Compound, Symmetry, System, Method, Transverse speed of sound in a polycrystal [km/s], Elastic Debye temperature [K]
triclinic MgCdZnS3, #1, -, GGA-PBEsol, 2.421, 289.1
tetragonal Rb2HCl, #123, -, PET-OMAD-S (machine-learned potential), 1.831, 189.9
Cd3Cu, Pmm2, -, HSE, 1.837, 229.1
tetragonal Fe3CoPd2, #123, -, GGA-PBEsol, 2.929, 420.9
monoclinic CsRbTlInO4, #10, -, MACE-MPA-0 (machine-learned potential), 2.095, 268.3
monoclinic CsK2Ac3Te6, #12, -, PET-MAD-S 1.6 (machine-learned potential), 1.705, 161.2
triclinic Pb8SeSTe6, #2, -, GFN1-xTB (tight binding), 2.301, 250.1
cubic In6AlGaPtO8, #216, -, SevenNet-l3i5 (machine-learned potential), 2.209, 298.6
monoclinic ScHOSe, #11, on the lattice of LuHOSe, GGA-PBEsol, 2.565, 341.2
CaAuO2, C2/m, -, r²SCAN, 2.268, 313.2